Computed values

crystal, symmetry, case, functional, remark, result, measured
Al₂InGaPSb₃, "Amm2, #38", -, vdW-DF2, -, formation energy -0.24 eV/atom, -
silver phosphate (Ag₃PO₄), "P-3m1, #164", -, r²SCAN, -, bulk modulus 80 GPa, -
Cu₂CdGeSe₂S₂, "C2, #5", In substitutional on Cd (InCd), DD-RSH-CAM, -, transition level above valence band (+1/0) 1.62 eV; transition level below conduction band (+1/0) 0.01 eV, -
CaGeSiO₅, "C2/c, #15", "Al substitutional on Ge (AlGe), in the growth limit that most favours this defect", r2SCAN with HSE06 band edges, further charges may be stable, formation energy with Fermi level at valence band top (charge -1) 2.91 eV, -
CsThBS4, P21/m, -, r2SCAN+rVV10, -, energy above hull 0.0 meV/atom; cohesive energy 5.27 eV/atom; density 4.86 g/cm³; formation energy with spin-orbit coupling -1.591 eV/atom, -
CuFeTeO₆, "P4₂nm, #102", -, r2SCAN+U, -, volume 10.5 Å³/atom, -
strontium monocarbide (SrC), "C2/m, #12", -, r2SCAN+rVV10, -, layer thickness between outermost nuclei 3.24 Å; layer spacing in the crystal 7.23 Å; shortest contact between layers 4.46 Å, -
HgO, Pm-3m, -, r²SCAN, -, density 13.45 g/cm³; mean distance to the nearest neighbour 2.590 Å; lattice constant a 2.991 Å; mean distance from the Hg site to its 8 nearest neighbours 2.590 Å, "HgO (montroydite, orthorhombic, Pnma): density 11.1 g/cm³ (277 K)"
C₃H₉N₃O₃, "P-1, #2", -, r2SCAN+rVV10, -, energy above hull 317 meV/atom; cohesive energy 4.08 eV/atom; density 1.38 g/cm³, -
hafnium oxide (HfO₂), -, "H diffusing interstitially, monoclinic, q = -1", HSE, The r2SCAN search in the smaller supercell gave a path whose top lies 0.5 eV above this path's highest saddle in that same cell; this method missed its lab check, migration barrier (within the (1 0 0) plane) 1.62 eV, -
V2S3, P-1, "(001) surface, ending in half a plane of S over V, 2 S, 2 V, 2 S, V, 2 S and V", r²SCAN, -, moment within spheres of topmost atoms (V) 0.33 μB, -
LaNiCuP₂, "I-4m2, #119", -, r²SCAN, -, reflectance (450 nm) 43 %; reflectance (550 nm) 40 %; reflectance (633 nm) 45 %; reflectance (650 nm) 47 %, -
Mg₂Hf₂VN₅, "C2/m, #12", -, r²SCAN, -, largest atomic moment 1.34 μB; magnetisation 0.00 T; lead of parallel spins over the best other order -102 meV per magnetic atom, -
Pb2ZrTiO6, Cm, -, r²SCAN, -, energy above hull 29 meV/atom; cohesive energy 5.92 eV/atom; density 7.81 g/cm³; formation energy with spin-orbit coupling -2.552 eV/atom, -
SbS₂, "C2/m, #12", biaxially strained by +1% in the (001) plane, r2SCAN+rVV10+SOC, -, volume 23.6 Å³/atom, -
Co(0001) on top of Ga₂O₃(100) (β-gallia structure), -, -, r2SCAN+rVV10, this method failed a lab check: a work of adhesion's change between two substrates, work of separation 1.02 J/m²; work of adhesion (at most twice the metal's surface energy) 1.02 J/m²; contact angle 127 degrees, -
α-alumina, -, CB electrons, r2SCAN + spin-orbit coupling, -, Seebeck coefficient at 900 K (doping 1e+18 per cm³) -518 μV/K; Seebeck coefficient at 900 K (doping 1e+19 per cm³) -321 μV/K; Seebeck coefficient at 900 K (doping 1e+20 per cm³) -142 μV/K, -
AgVF₆, "C2/m, #12", CB electrons, HSE06 + spin-orbit coupling, "The electrons are so heavy that they may hop rather than move in bands, which the calculation assumes", Seebeck coefficient at 300 K (doping 1e+18 per cm³) -761 μV/K; Seebeck coefficient at 300 K (doping 1e+19 per cm³) -563 μV/K; Seebeck coefficient at 300 K (doping 1e+20 per cm³) -366 μV/K; Seebeck coefficient at 300 K (doping 1e+21 per cm³) -175 μV/K, -
BaCo₂P₄, "I4/mmm, #139", -, r²SCAN, -, magnetic moment 0.00 μB/atom, -
nickel trialuminide (NiAl₃), "Pmmm, #47", biaxially strained by -1.6% in the (001) plane, EAM (force field), without LO-TO splitting, highest zone-center phonon 355 cm-1, -
CuAl, P-6m2, -, GGA-PBEsol, -, density of states within about 0.2 eV of the Fermi level 0.270 states/eV per atom; mean Fermi velocity 11.60 10⁵ m/s; energy relative to the Cmcm structure 178.3 meV/atom, -
cubic LaSe(100) grown on orthorhombic AlTaO₄(001), -, -, r2SCAN+rVV10, this method failed a lab check: work of separation, work of separation 1.22 J/m², -
beryllium hypophosphite (Be(H₂PO₂)₂), "P4₁2₁2, #92", Ga substitutional on Be (GaBe), r2SCAN+rVV10 with HSE06 band edges, -, transition level above valence band (+1/0) 4.50 eV; transition level below conduction band (+1/0) 3.02 eV; transition level above valence band (0/-1) 4.83 eV; transition level below conduction band (0/-1) 2.69 eV, -
lutetium arsenate (LuAsO₄), "I4₁/amd, #141", -, r²SCAN, -, energy above hull 0.0 meV/atom; cohesive energy 5.67 eV/atom; density 6.91 g/cm³, -